At the DFT (PBEsol) level, In4BPAs4 [Imm2] shows a formation enthalpy of 0.03 eV per atom. At the HSE06 hybrid DFT level, BaCaHf2O6 [Imm2] (remark: doubtful: it includes the strain energy of another functional's geometry) shows a formation enthalpy of -3.51 eV per atom.